First-principles data

Calculations on orthorhombic DyFeO₃ with r2SCAN+U yield an elastic constant (C44) of 90.4 GPa, an elastic constant (C55) of 86.0 GPa and an elastic constant (C66) of 121 GPa. With r2SCAN meta-GGA, we obtain for fcc Sn an elastic constant (C11) of 51.7 GPa, an elastic constant (C12) of 52.2 GPa and an elastic constant (C44) of 15.2 GPa.